According to r2SCAN, KNaTe (space group P6₃mc) has a static k value of 10.4.